Within r2SCAN meta-GGA, Sn4Pt2Pd [C2/m] is found to have an energy above hull (E_hull) of 41 meV per atom, a cohesive energy of 4.54 eV/atom, a N(EF) of 0.38 per eV per atom, a γ_band of 6.30 mJ/(mol K²), a ρ of 10.69 g/cc and a formation energy with SOC of -0.444 eV/atom. Within r2SCAN meta-GGA, AlZnZr2 [P4/mmm] is found to have an energy above hull (E_hull) of 72 meV per atom, a cohesive energy of 4.48 eV/atom, a N(EF) of 0.82 per eV per atom, a γ_band of 7.72 mJ/(mol K²) and a ρ of 6.06 g/cc. In the lab, NiAsSe (jolliffeite, Pa-3) shows a density of 7.1 g/cm³. NiAsSe [P21/c] was studied in r2SCAN meta-GGA, where its energy above hull (E_hull) equals 0.0 meV per atom, its cohesive energy equals 3.67 eV/atom, its N(EF) equals 0.53 per eV per atom, its γ_band equals 3.78 mJ/(mol K²) and its ρ equals 6.87 g/cc. In7PdSr2 [P-4m2] was studied in r2SCAN meta-GGA, where its energy above hull (E_hull) equals 71 meV per atom, its cohesive energy equals 2.91 eV/atom, its N(EF) equals 0.36 per eV per atom, its γ_band equals 8.4 mJ/(mol K²) and its ρ equals 6.58 g/cc. Within r2SCAN meta-GGA, MnBaGe [P4/nmm] is found to have an energy above hull (E_hull) of 0.0 meV per atom, a cohesive energy of 3.59 eV/atom, a N(EF) of 0.10 per eV per atom, a γ_band of 0.72 mJ/(mol K²) and a ρ of 5.45 g/cc. Within r2SCAN meta-GGA, Sr3Pd2Ga2 [Pbcm] is found to have an energy above hull (E_hull) of 4 meV per atom, a cohesive energy of 3.40 eV/atom, a N(EF) of 0.58 per eV per atom, a γ_band of 9.59 mJ/(mol K²) and a ρ of 5.68 g/cc. Within r2SCAN meta-GGA, NbCo6Al5 [Cmmm] is found to have an energy above hull (E_hull) of 39 meV per atom, a cohesive energy of 4.87 eV/atom, a N(EF) of 0.34 per eV per atom, a γ_band of 9.6 mJ/(mol K²) and a ρ of 6.69 g/cc. Ru2Nb2Y [I4/mmm] was studied in r2SCAN meta-GGA, where its energy above hull (E_hull) equals 56 meV per atom, its cohesive energy equals 6.19 eV/atom, its N(EF) equals 0.61 per eV per atom, its γ_band equals 7.20 mJ/(mol K²) and its ρ equals 7.91 g/cc. Within r2SCAN+rVV10, IrNiSe4 [C2/m] is found to have an energy above hull (E_hull) of 39 meV per atom, a cohesive energy of 4.23 eV/atom, a N(EF) of 0.32 per eV per atom, a γ_band of 4.50 mJ/(mol K²), a ρ of 8.22 g/cc and a formation energy with SOC of -0.343 eV/atom. Within r2SCAN meta-GGA, Pd2Ta5 [I4/mmm] is found to have an energy above hull (E_hull) of 2 meV per atom, a cohesive energy of 7.08 eV/atom, a N(EF) of 0.79 per eV per atom, a γ_band of 13.02 mJ/(mol K²), a ρ of 15.52 g/cc and a formation energy with SOC of -0.230 eV/atom. Within r2SCAN+rVV10, AgLaSb [P63/mmc] is found to have an energy above hull (E_hull) of 90 meV per atom, a cohesive energy of 4.32 eV/atom, a N(EF) of 0.08 per eV per atom, a γ_band of 0.57 mJ/(mol K²), a ρ of 7.58 g/cc and a formation energy with SOC of -0.926 eV/atom. NpPaK2Se4 [P2/m] was studied in r2SCAN+rVV10, where its energy above hull (E_hull) equals 19 meV per atom, its cohesive energy equals 4.73 eV/atom, its N(EF) equals 0.32 per eV per atom, its γ_band equals 6.08 mJ/(mol K²), its ρ equals 6.06 g/cc and its formation energy with SOC equals -1.650 eV/atom. AlIn3Sr6 [P21/m] was studied in r2SCAN meta-GGA, where its energy above hull (E_hull) equals 68 meV per atom, its cohesive energy equals 2.51 eV/atom, its N(EF) equals 0.30 per eV per atom, its γ_band equals 7.1 mJ/(mol K²) and its ρ equals 4.17 g/cc. Within r2SCAN meta-GGA, MoWV [Cm] is found to have an energy above hull (E_hull) of 7 meV per atom, a cohesive energy of 6.20 eV/atom, a N(EF) of 0.49 per eV per atom, a γ_band of 3.51 mJ/(mol K²), a ρ of 12.3 g/cc and a formation energy with SOC of -0.101 eV/atom. Within r2SCAN meta-GGA, Zn3Au3Cu2 [P-62m] is found to have an energy above hull (E_hull) of 38 meV per atom, a cohesive energy of 2.95 eV/atom, a N(EF) of 0.27 per eV per atom, a γ_band of 5.04 mJ/(mol K²), a ρ of 12.42 g/cc and a formation energy with SOC of -0.155 eV/atom. V3Ru4Zn [Pmmm] was studied in r2SCAN meta-GGA, where its energy above hull (E_hull) equals 45 meV per atom, its cohesive energy equals 5.41 eV/atom, its N(EF) equals 0.61 per eV per atom, its γ_band equals 11.60 mJ/(mol K²) and its ρ equals 9.70 g/cc. Ag3Na4RbF12 [Im-3] was studied in r2SCAN meta-GGA, where its energy above hull (E_hull) equals 3 meV per atom, its cohesive energy equals 3.38 eV/atom, its N(EF) equals 0.76 per eV per atom, its γ_band equals 36.0 mJ/(mol K²) and its ρ equals 4.27 g/cc. Within r2SCAN+rVV10, SnSb3Se6 [P21/m] is found to have an energy above hull (E_hull) of 59 meV per atom, a cohesive energy of 3.08 eV/atom, a N(EF) of 0.31 per eV per atom, a γ_band of 7.4 mJ/(mol K²), a ρ of 5.78 g/cc and a formation energy with SOC of -0.263 eV/atom. Within r2SCAN meta-GGA, CdNi4Yb [F-43m] is found to have an energy above hull (E_hull) of 0.0 meV per atom, a cohesive energy of 3.85 eV/atom, a N(EF) of 1.38 per eV per atom, a γ_band of 19.56 mJ/(mol K²) and a ρ of 10.35 g/cc. Within r2SCAN meta-GGA, AuGa [Pnma] is found to have an energy above hull (E_hull) of 0.0 meV per atom, a cohesive energy of 3.35 eV/atom, a N(EF) of 0.24 per eV per atom, a γ_band of 1.14 mJ/(mol K²), a ρ of 12.48 g/cc and a formation energy with SOC of -0.237 eV/atom. Within r2SCAN meta-GGA, In2Ni4Y2La [C2/m] is found to have an energy above hull (E_hull) of 66 meV per atom, a cohesive energy of 4.39 eV/atom, a N(EF) of 0.71 per eV per atom, a γ_band of 15.12 mJ/(mol K²) and a ρ of 7.19 g/cc. Within r2SCAN+rVV10, Ba2TeSe3 [Immm] is found to have an energy above hull (E_hull) of 43 meV per atom, a cohesive energy of 4.10 eV/atom, a N(EF) of 0.15 per eV per atom, a γ_band of 2.10 mJ/(mol K²), a ρ of 5.33 g/cc and a formation energy with SOC of -1.583 eV/atom. In2Pt2Sr [I4/mmm] was studied in r2SCAN meta-GGA, where its energy above hull (E_hull) equals 11 meV per atom, its cohesive energy equals 4.39 eV/atom, its N(EF) equals 0.50 per eV per atom, its γ_band equals 5.90 mJ/(mol K²), its ρ equals 10.16 g/cc and its formation energy with SOC equals -0.777 eV/atom. Within r2SCAN meta-GGA, Zr3CoIr2Al3 [P-62m] is found to have an energy above hull (E_hull) of 55 meV per atom, a cohesive energy of 6.03 eV/atom, a N(EF) of 0.44 per eV per atom, a γ_band of 9.27 mJ/(mol K²), a ρ of 8.78 g/cc and a formation energy with SOC of -0.832 eV/atom.